Calculated properties

At the HSE level, Ag4WO5 (I4/m) (biaxial ε∥ = +1%, (001) plane) shows a calculated band gap of 0.90 eV. According to HSE, YAuSi (P-6m2) has a calculated band gap of 0.00 eV. At the r²SCAN+rVV10 level, the 121Sb nuclear gamma resonance (NGR) spectrum of BaGaSb3 (Cc) shows a ⟨δ⟩ relative to InSb of -1.16 mm/s. At the GGA-PBEsol level, Nb5Pd2 (I4/mmm) shows a DOS within ~0.2 eV of EF of 0.894 states/eV per atom. At the EAM (force field) level, MoAu3 (R-3m) (remark: without LO-TO splitting) shows a maximum zone-center phonon frequency (no LO-TO splitting) of 156 1/cm. According to r²SCAN+SOC, Rb2NaAlCl6 (Fm-3m) has a valence-band ΔSO of 0.067 eV, a spin-orbit-induced spin splitting in the valence band of 0.00 meV, a VB spin-splitting coefficient α of 0.00 eV Å, a spin-splitting energy ΔE (CB) of 0.00 meV and a k-linear conduction-band spin-splitting coefficient of 0.00 eV Å. According to r²SCAN+rVV10 shifted to the HSE06 gap, KAgMgBr4 (P2_1/m) has a refractive index nb at 589 nm of 1.81, a n(589 nm) at 42° from c of 1.82 and a n(589 nm) at 28° from the a axis of 1.86. According to r²SCAN, NbCo2B (Pnma) (remark: the magnetic order is undecided) has a largest atom-resolved magnetic moment of 0.57 Bohr magnetons, a μ_0M_s of 0.00 T, an abs(P(EF)) of 0.00 % and a FM stabilisation energy against the most favourable competing order of -3 meV per magnetic atom. According to HSE, hexavanadium tridecaoxide (C2/m) has a crystal density of 3.95 g cm⁻³ and a signed distance to the hull of all other phases (positive above) of 27 meV/atom. Measurements on it find a density of 3.9 g/cm³ (monoclinic). According to r²SCAN+U, stibivanite-2O (VSb2O5) has a phonon contribution to the Helmholtz free energy (T = 50 K) of 65 meV/atom, a phonon contribution to the Helmholtz free energy (T = 100 K) of 63 meV/atom, a phonon contribution to the Helmholtz free energy (T = 200 K) of 51 meV/atom, a phonon contribution to the Helmholtz free energy (T = 298 K) of 31 meV/atom, a phonon contribution to the Helmholtz free energy (T = 600 K) of -64 meV/atom and a phonon contribution to the Helmholtz free energy (T = 1000 K) of -246 meV/atom. According to r²SCAN+SOC, Sc6CrTe2 (P-62m) has a MAE/V of -0.090 MJ/m³ and an E_MCA of -0.11 meV per magnetic atom. At the r²SCAN level, Ca2Pt5P2 (P4/mmm) shows an electric field gradient Vzz at P of 4.92 ×10²¹ V/m² and an EFG asymmetry (P) of 0.00.